First-principles data

Calculations on SnO [Pmn21] with PBEsol+D3(BJ) (remark: doubtful: it relaxed to a cell whose proportions differ from the given one's by over 8%) yield a unit cell volume of 65.23 Å³, a number of formula units Z of 2 and a volume per atom of 16.31 Å³.
Calculations on GdZrO4 [P-1, triclinic] with r2SCAN yield a unit cell volume of 990.0 Å³ and a number of formula units Z of 12.
Calculations on CoNi3Mn2 [P3m1, trigonal] with PBEsol yield a unit cell volume (6 atoms) of 62.13 Å³.
Calculations on LiZnPO4 [Cc] with HSE06 yield a cell volume V of 2724 Å³, a number of atoms in the cell of 224 and a volume per atom of 12.16 Å³.
Calculations on Zr2Cd [I4/mmm, tetragonal] with PBE yield a unit cell volume (Z = 2) of 134.6 Å³.
Calculations on CdIn2S4 (cadmium indium sulfide) [Fd-3m, cubic] with LDA yield a conventional cell volume (Z = 8) of 1257 Å³ and a volume per atom of 22.44 Å³.
Calculations on In2Te3 (indium(III) telluride) [Imm2, orthorhombic] with BEEF-vdW yield a unit cell volume (Z = 2) of 389.7 Å³.
With PET-OMAD-S (machine-learned potential), we obtain for ZnTiSb2 [R3m, rhombohedral] a unit cell volume (hexagonal axes, Z = 3) of 346.6 Å³.
Calculations on ScGa4AlSb6 [P3m1] with r2SCAN yield a conventional cell volume (12 atoms) of 360.8 Å³.
Calculations on ScInN2 [P4/mmm, tetragonal] with PBEsol yield a cell volume V of 47.68 Å³ and a number of formula units Z of 1.
With r2SCAN, we obtain for Ti2CuAl [Cmmm, orthorhombic] a unit-cell volume of 120.6 Å³ and a number of formula units Z of 2.
With rev-vdW-DF2, we obtain for SrRh2As2 [I4/mmm] a volume of the conventional unit cell (Z = 2) of 200.2 Å³.
With SCAN, we obtain for LuIr3B [Pm-3m, cubic] a unit-cell volume of 70.80 Å³ and a number of atoms in the cell of 5.
With BEEF-vdW, we obtain for LiSrAl3N4 (strontium lithium nitridoaluminate) [P-1, triclinic] a unit cell volume of 423.4 Å³, a number of atoms in the cell of 36 and a volume per atom of 11.76 Å³.
Calculations on zinc-blende Si0.5Ge0.5 [F-43m, cubic] with SCAN yield a unit cell volume of 170.5 Å³ and a number of atoms in the cell of 8.
With PBEsol, we obtain for ScTe (scandium monotelluride) [P4/nmm, tetragonal] a cell volume of 96.67 Å³ and a number of atoms in the cell of 4.
With r2SCAN, we obtain for MgCuO2 [I41/amd, tetragonal] a unit cell volume (16 atoms) of 151.9 Å³.
Calculations on Au2Sb3 [R-3m] with r2SCAN+rVV10 yield a unit cell volume (hexagonal axes, Z = 6) of 717.9 Å³.
Calculations on TlLaW2O8 [I-4, tetragonal] with r2SCAN+rVV10 yield a cell volume V of 363.8 Å³ and a number of formula units Z of 2.
Calculations on SrOs2P2 [I4/mmm] with r2SCAN yield a conventional cell volume (10 atoms) of 187.0 Å³ and a volume per atom of 18.70 Å³.
Calculations on PdAu2 [Cmcm, orthorhombic] with PET-OMat-S (machine-learned potential) yield a cell volume (Z = 4) of 203.7 Å³.
Calculations on Ba5As2OTe [P4/mmm, tetragonal] with HSE06 yield a conventional cell volume of 324.5 Å³, a number of atoms in the cell of 9 and a volume per atom of 36.06 Å³.
Calculations on MoNi4 [I4/m] with r2SCAN+rVV10 yield a conventional cell volume (10 atoms) of 112.2 Å³ and a volume per atom of 11.22 Å³.
Calculations on NaGaSeTe [P4mm, tetragonal] with LDA yield a unit cell volume of 92.52 Å³, a number of formula units Z of 1 and a volume per atom of 23.13 Å³.